| Formula | Space group | System | Method | Remark | Result |
|---|---|---|---|---|---|
| m-HfO₂ | - | tin–fluorine complex (Sn_Hf–F_O) | DFT-HSE06 | - | pair binding energy (Fermi level at the host's own trapped hole's level, energy released on pairing) 0.04 eV; pair binding energy (Fermi energy at mid-gap, energy released on pairing) 0.09 eV; pair binding energy (Fermi energy at the conduction band edge, energy released on pairing) 0.68 eV; pair binding energy (neutral defects, energy released on pairing) 1.24 eV |
| β-Ga2O3 | C2/m | In on Ga's site next to Zr on Ga's site | DFT-r2SCAN | - | pair binding energy ((In_Ga–Zr_Ga)[+] formed from In_Ga[0] + Zr_Ga[+], energy released on pairing) 0.01 eV |
| wurtzite GaN | - | vacancy–phosphorus complex (V_N–P_N) | DFT-HSE06 | - | pair binding energy ((P_N–V_N)[3+] formed from P_N[0] + V_N[3+], energy released on pairing) 0.29 eV; pair binding energy ((P_N–V_N)[+] formed from P_N[0] + V_N[+], energy released on pairing) 0.30 eV; pair binding energy ((P_N–V_N)[0] formed from P_N[0] + V_N[0], energy released on pairing) 0.68 eV; pair binding energy ((P_N–V_N)[−] formed from P_N[0] + V_N[−], energy released on pairing) 1.03 eV |
| α-Al₂O₃ | R-3c, rhombohedral | germanium–germanium complex (Ge_Al–Ge_Al) | DFT-r2SCAN | some electrons of Ge_Al–Ge_Al(-4) may be the host's own; some electrons of Ge_Al(-3) may be the host's own | pair binding energy ((Ge_Al–Ge_Al)[4−] formed from Ge_Al[3−] + Ge_Al[−], energy released on pairing) -0.46 eV |
| 4H-SiC | - | titanium–silicon complex (Ti_Si–Si_C) | DFT-r2SCAN | - | pair binding energy ((Si_C–Ti_Si)[+] formed from Si_C[+] + Ti_Si[0], energy released on pairing) 0.64 eV; pair binding energy ((Si_C–Ti_Si)[0] formed from Si_C[0] + Ti_Si[0], energy released on pairing) 0.34 eV; pair binding energy ((Si_C–Ti_Si)[−] formed from Si_C[0] + Ti_Si[−], energy released on pairing) 0.53 eV |
| c-Si | - | germanium–germanium complex (Ge_Si–Ge_Si) | DFT-HSE06 | - | pair binding energy ((Ge_Si–Ge_Si)[0] formed from Ge_Si[0] + Ge_Si[0], energy released on pairing) 0.00 eV |